Simulation summary

wurtzite ZnO, tin–nitrogen defect pair (SnZn–NO) by HSE06 → magnetic moment (q = +1) 0 μB